| compound | symmetry | method | result |
|---|---|---|---|
| Cd4SnS4Se | R3m, No. 160 | LDA | cell volume V (hexagonal axes, Z = 3) 618.7 Å³ |
| Al3Ir2Fe | P4/mmm, No. 123 | r²SCAN | cell volume V 76.50 Å³; number of atoms in the cell 6; volume per atom 12.75 Å³ |
| ScCsTe2 | R-3m, No. 166 | HSE | cell volume V (hexagonal axes, Z = 3) 432.5 Å³; volume per atom 36.04 Å³ |
| HgSr2AsSb | Cmc21, No. 36 | r²SCAN+D3(BJ) | cell volume V (Z = 4) 612.2 Å³; volume per atom 30.61 Å³ |